Calculated properties

| crystal | symmetry | system | functional | remark | result |
|---|---|---|---|---|---|
| SnMg₄Si | #166 | - | r2SCAN | - | mean Bader charge (Mg) 1.54 e; mean Bader charge (Sn) -3.04 e; mean Bader charge (Si) -3.11 e |
| Pd₂NiCr | #123 | - | r2SCAN | - | shear modulus 71.3 GPa; Young's modulus 187 GPa; Poisson ratio 0.31; density 9.82 g/cm³; hydrostatic bulk modulus 164 GPa; universal anisotropy index 0.87 |
| PtGeSe2Te2 | P-1 | - | r2SCAN+rVV10 | doubtful: it relaxed to a cell whose proportions differ from the given one's by over 8% | density of states within about 0.4 eV of the Fermi level 0.220 states/eV per atom; shear modulus (Hill average) 20.52 GPa; Young's modulus (Hill average) 51.45 GPa; highest zone-centre vibration of the computed cell 220.2 cm⁻¹; energy of mixing from PtSeTe and GeSeTe in the P21/m structure -4.197 meV/atom; Poisson's ratio (Hill average) 0.254 |
| ZnTe | - | Zn-on-Te antisite defect (ZnTe), in the growth that favours it most | r2SCAN+rVV10 with HSE06 band edges | - | formation energy with Fermi level at valence band top (charge -4) 10.98 eV |
| Zn₃Cd₂HgTe₆ | #156 | - | HISS+SOC | - | mean electron mass 0.10 electron masses |
| SrAgAl | P-62m | - | vdW-DF2 | - | density of states within about 0.2 eV of the Fermi level 0.584 states/eV per atom |
| Au₂Sr₃O₄ | #14 | - | r2SCAN | - | density 7.26 g/cm³; energy above competing phases 37 meV/atom; cohesive energy 4.69 eV/atom |
| CuAlTe₂(110) deposited on cubic CdS(110) | - | - | r2SCAN+rVV10 with HSE06 band edges | this method missed its lab check | conduction offset (film less substrate) 1.48 eV |